α-tin (Fd3̄m, no. 227) (at 6 GPa) was studied in DFT-r2SCAN, where its calculated smallest direct gap equals 0.180 eV. Experiment gives Sn (α, Fd-3m) at ambient pressure a band gap of 0.0 eV (0 K).
Within SevenNet-l3i5 (machine-learned potential), CsCl-type cobalt aluminide (+1.5% uniaxial strain along [110]) is found to have a volume of 12 Å³/atom.
Zr₅Sn (P6̄2m, no. 189) was studied in DFT-r2SCAN, where its density equals 6.94 g/cm³, its energy above competing phases equals 84 meV/atom, its cohesive energy equals 5.48 eV/atom and its states at Fermi level equals 1.09 per eV per atom.
CuAuBr₄ (P1̄, no. 2) was studied in r2SCAN+rVV10, where its calculated band gap equals 0.5 eV.
RbSb₂ (C2/m, no. 12) was studied in r2SCAN+rVV10, where its calculated least direct gap equals 0.95 eV.
hcp ruthenium (at 3 GPa) was studied in DFT-PBEsol, where its bulk modulus equals 365 GPa. Experimentally, Ru (hcp, P63/mmc) at ambient pressure has a bulk modulus of 320.8 GPa.
Within MACE-MPA-0 (machine-learned potential), 3R-AgRhO₂ is found to have a lowest optical phonon at the zone centre (negative if imaginary) of 86.10 cm⁻¹.
Within DFT-r2SCAN, wolframite InTaO4 (P2/c) is found to have a share of the lattice thermal conductivity that is tunnelling between modes at 300 K by the Boltzmann equation in r2SCAN of 3 %, a ratio of the best direction's lattice thermal conductivity to the worst's at 300 K by the Boltzmann equation in r2SCAN of 1.69, a lattice thermal conductivity in its worst direction at 300 K by the Boltzmann equation in r2SCAN of 9.51 W/(m K), a mean width of the phonons, as a share of their frequency, at 300 K by the Boltzmann equation in r2SCAN of 1.4 %, a lattice thermal conductivity in its best direction at 300 K by the Boltzmann equation in r2SCAN of 16.02 W/(m K) and a free path beyond which half of the heat is carried at 300 K by the Boltzmann equation in r2SCAN of 48.9 nm.
LiGeSbTe3 (P3m1) was studied in r2SCAN+rVV10, where its formation energy equals -0.3 eV/atom.
CdCuP (P6₃/mmc, no. 194) was studied in PET-OMat-S (machine-learned potential), where its lowest optical phonon at the zone centre (negative if imaginary) equals -53.32 cm⁻¹.
Within DFT-PBE, cubic boron arsenide (F4̄3m, no. 216) (-0.8% biaxial strain in the (001) plane) is found to have a calculated smallest direct gap of 3.218 eV. As measured, unstrained BAs (F-43m) has a smallest direct gap of 4.12 eV (298 K, ellipsometry).
Within DFT-PBE, Ge3B2O9 (C2) is found to have a formation energy of -1.9 eV/atom.